(112)-oriented Pd3Se surface (Cmcm) / the study of adsorption in HSE06+D4 (starting from r²SCAN's structures) / adsorption energy of C by HSE06+D4 2.74 eV / adsorption energy of CH3 by HSE06+D4 0.89 eV / adsorption energy of C less that of CH3 by HSE06+D4 1.85 eV